- Mg<sub>4</sub>Zn<sub>3</sub>O<sub>7</sub> (R3m, No. 160): rigid-ion Morse (force field) unit cell volume (hexagonal axes) 391.5 Å³, number of formula units Z 3
- Hf<sub>2</sub>CN (R-3m, No. 166): r2SCAN unit cell volume (hexagonal axes) 144.7 Å³, number of atoms in the cell 12